Computed values

1. SnPb5S6 [P2/m]: r2SCAN meta-GGA conventional cell volume (12 atoms) 315.7 Å³
2. BaNiPb2 [Cmcm]: SevenNet-l3i5 (machine-learned potential) conventional cell volume (16 atoms) 472.7 Å³, volume per atom 29.55 Å³
3. ErTiFe11 [Imm2]: DFT (PBE) conventional cell volume 335.4 Å³, number of formula units Z 2
4. AuCu [P-6m2]: DFT (PBEsol) conventional cell volume (2 atoms) 28.96 Å³
5. In2Al5As4Sb3 [R3m]: SOGGA conventional cell volume (hexagonal axes) 1124 Å³, number of formula units Z 3, volume per atom 26.76 Å³
6. SrRuCuGe2 [I-4m2]: r2SCAN meta-GGA conventional cell volume (Z = 2) 190.1 Å³, volume per atom 19.01 Å³
7. Zr3Ir2NiZnAl2 [Amm2]: DFT (PBEsol) conventional cell volume (Z = 2) 295.1 Å³
8. Sc4IrCu3 [P4/mmm]: MACE-MPA-0 (machine-learned potential) conventional cell volume 137.3 Å³, number of formula units Z 1, volume per atom 17.16 Å³
9. KBaBi2O6 [Fm-3m]: r2SCAN+rVV10 conventional cell volume (Z = 4) 616.8 Å³, volume per atom 15.42 Å³
10. In7P3As4 [R3m]: DFT (PBEsol) conventional cell volume (hexagonal axes) 1133 Å³, number of atoms in the cell 42, volume per atom 26.97 Å³
11. Ta6CN2 [P312]: DFT-LDA conventional cell volume 117.6 Å³, number of atoms in the cell 9, volume per atom 13.06 Å³
12. Li5V12O30 [Amm2]: r2SCAN meta-GGA conventional cell volume (Z = 2) 1196 Å³
13. La3Mg3Ru2 [C2/m]: r2SCAN meta-GGA conventional cell volume 413.4 Å³, number of formula units Z 2
14. NiGeRuO5 [I4/mmm]: r2SCAN+U conventional cell volume (32 atoms) 375.7 Å³
15. SrCoSn2O6 [C2/c]: PBE+U conventional cell volume (Z = 4) 550.8 Å³, volume per atom 13.77 Å³
16. PdPtSe2 [P42/m]: r2SCAN+rVV10 conventional cell volume 314.7 Å³, number of formula units Z 4
17. TaNbWC3 [P3m1]: r2SCAN meta-GGA conventional cell volume (6 atoms) 65.54 Å³
18. Pd8TeS [P-4]: DFT (PBEsol) conventional cell volume 155.4 Å³, number of formula units Z 1
19. NdB [Cmcm]: r2SCAN+D4 conventional cell volume (8 atoms) 164.7 Å³
20. Zn4S2SeTe [Amm2]: r2SCAN meta-GGA conventional cell volume 359.7 Å³, number of formula units Z 2
21. HfSn3Te8 [P-3m1]: rev-vdW-DF2 conventional cell volume 390.4 Å³, number of formula units Z 1, volume per atom 32.53 Å³
22. CrMoB4 [P-6m2]: DFT (PBEsol) conventional cell volume (Z = 2) 100.3 Å³
23. BaSrLa2F10 [C2]: HSE06 hybrid DFT conventional cell volume (28 atoms) 449.1 Å³
24. CuPt-ordered Ga2PAs [R3m]: GFN1-xTB (tight binding) conventional cell volume (hexagonal axes) 278.4 Å³, number of formula units Z 3
25. Au3Cu3Sn2 [Pmm2]: MACE-MPA-0 (machine-learned potential) (remark: doubtful: it relaxed to a cell whose proportions differ from the given one's by over 8%) conventional cell volume 142.1 Å³, number of formula units Z 1
26. AgAl3 [Pm-3m]: DFT (PBEsol) conventional cell volume 65.69 Å³, number of formula units Z 1, volume per atom 16.42 Å³
27. AuCu3-type YIn3 [Pm-3m]: r2SCAN meta-GGA conventional cell volume (4 atoms) 98.20 Å³
28. Rb2OsCl4Br2 [I4/mmm]: r2SCAN meta-GGA conventional cell volume (Z = 2) 523.8 Å³
29. FeCoSn4 [I422]: HSE06 hybrid DFT (remark: doubtful) conventional cell volume 239.0 Å³, number of formula units Z 2
30. Sb3Ga2As5 [R3m]: DFT (PBEsol) conventional cell volume (hexagonal axes) 857.6 Å³, number of formula units Z 3
31. CoCuSn4 [P4/mmm]: PET-OMat-S (machine-learned potential) conventional cell volume (Z = 1) 127.4 Å³, volume per atom 21.23 Å³
32. Al3GaTi2O10 [Cm]: r2SCAN meta-GGA conventional cell volume (32 atoms) 333.1 Å³